Computed values

CuHg2GaS4 (#82) by the RPA on the bulk modulus (on r2SCAN's orbitals) => bulk modulus K calculated within the RPA 72 GPa